Computed values

Crystal & Symmetry & System & Theory & Remark & Photon energy at α = 1 × 10⁴ cm⁻¹ [eV] \\
\hline
triclinic Si₃Cl₄F₆ & #2 & - & r²SCAN+rVV10 with independent particles and HSE06's gap, where absorption reaches 1 per μm & - & 3.15 \\
hexagonal CsTaS₃ & #186 & - & r²SCAN+rVV10 with independent particles and HSE06's gap, where absorption reaches 1 per μm & 0.60 eV above the gap & 1.66 \\
Cs2K4HgS3 & R3m & gap: HSE06, wavelength: 589, thickness: 500 & r²SCAN+rVV10 with independent particles and HSE06's gap, where absorption reaches 1 per μm & - & 1.88 \\
β-Li3PO4 & Pmn21 & gap: HSE06, wavelength: 589, thickness: 500 & r²SCAN with independent particles and HSE06's gap, where absorption reaches 1 per μm & by direct transitions alone, 0.76 eV above the indirect gap & 8.77 \\
AlTiTaO6 & P-421m & - & r²SCAN with independent particles and G0W0's gap, where absorption reaches 1 per μm & 0.45 eV above the gap & 4.72 \\
LiTaMoO6 & Pbcn & - & r²SCAN with independent particles and G0W0's gap, where absorption reaches 1 per μm & by direct transitions alone, 0.12 eV above the indirect gap & 4.23 \\
orthorhombic Li₂TiS₃ & #70 & gap: G0W0, wavelength: 589, thickness: 500 & r²SCAN+rVV10 with independent particles and G0W0's gap, where absorption reaches 1 per μm & 0.32 eV above the gap & 2.04 \\
orthorhombic Cs₂CuAs & #63 & gap: HSE06, wavelength: 589, thickness: 500 & r²SCAN with independent particles and HSE06's gap, where absorption reaches 1 per μm & by direct transitions alone, 0.09 eV above the indirect gap & 1.81 \\
rhombohedral Li₂Mg₂S₃ & #166 & gap: HSE06, wavelength: 589, thickness: 500 & r²SCAN with independent particles and HSE06's gap, where absorption reaches 1 per μm & by direct transitions alone, 0.27 eV above the indirect gap & 4.81 \\
cubic KLi₂As & #225 & gap: HSE06, wavelength: 589, thickness: 500 & PBE with independent particles and HSE06's gap, where absorption reaches 1 per μm & - & 2.27 \\
α-LiAlO₂ & #166 & - & an independent-particle absorption spectrum (r²SCAN, shifted to HSE06's gap) & by direct transitions alone, 0.11 eV above the indirect gap & 8.54 \\
rhombohedral CsSbF₆ & #148 & gap: HSE06, wavelength: 589, thickness: 500 & r²SCAN with independent particles and HSE06's gap, where absorption reaches 1 per μm & by direct transitions alone, 0.35 eV above the indirect gap & 8.20 \\
tetragonal KBrCl₄ & #140 & - & r²SCAN+rVV10 with independent particles and HSE06's gap, where absorption reaches 1 per μm & - & 3.26 \\
rhombohedral Rb₂Ge₂O₅ & #155 & gap: HSE06, wavelength: 589, thickness: 500 & r²SCAN+rVV10 with independent particles and HSE06's gap, where absorption reaches 1 per μm & by direct transitions alone, 0.32 eV above the indirect gap & 5.28 \\
hexagonal NaNbTe₂ & #194 & - & r²SCAN+rVV10 with independent particles and G0W0's gap, where absorption reaches 1 per μm & by direct transitions alone, 0.45 eV above the indirect gap & 1.26 \\
orthorhombic NaSnTeI & #25 & gap: G0W0, wavelength: 1064, thickness: 500 & r²SCAN+rVV10 with independent particles and G0W0's gap, where absorption reaches 1 per μm & - & 0.71 \\
trigonal MgGa₂Se₄ & #164 & - & r²SCAN+rVV10 with independent particles and HSE06's gap, where absorption reaches 1 per μm & 0.96 eV above the gap & 2.23 \\
MgAgAs-type LuPtSb & - & - & r²SCAN+rVV10 with independent particles and r²SCAN+rVV10's gap, where absorption reaches 1 per μm & - & 0.40 \\
tetragonal GaSbO₄ & #109 & - & r²SCAN+rVV10 with independent particles and HSE06's gap, where absorption reaches 1 per μm & 0.67 eV above the gap & 3.57 \\
As2O3 & Fdd2 & gap: HSE06, wavelength: 589, thickness: 500 & r²SCAN+rVV10 with independent particles and HSE06's gap, where absorption reaches 1 per μm & by direct transitions alone, 0.16 eV above the indirect gap & 4.79 \\
orthorhombic CsAuS & #63 & - & r²SCAN+rVV10 with independent particles and HSE06's gap, where absorption reaches 1 per μm & by direct transitions alone, 0.30 eV above the indirect gap & 3.02 \\
rhombohedral RuOs₃Si₄ & #146 & gap: HSE06, wavelength: 589, thickness: 500 & r²SCAN with independent particles and HSE06's gap, where absorption reaches 1 per μm & by direct transitions alone, 0.08 eV above the indirect gap & 1.08 \\
rhombohedral KPd₂O₃ & #166 & - & r²SCAN with independent particles and r²SCAN's gap, where absorption reaches 1 per μm & by direct transitions alone, 0.32 eV above the indirect gap & 0.96 \\
monoclinic KTlTe₃ & #15 & gap: own, wavelength: 2000, thickness: 500 & r²SCAN+rVV10 with independent particles and r²SCAN+rVV10's gap, where absorption reaches 1 per μm & by direct transitions alone, 0.28 eV above the indirect gap & 1.19 \\